dipalladium silicide [Fm$\bar{3}$m] was studied in DFT-HSE06, where its cell volume (Z = 4) equals 182.8 Å³.

Ga$_3$InO$_6$ [Cm] was studied in DFT-r2SCAN, where its cell volume equals 227.8 Å³ and its number of formula units Z equals 2.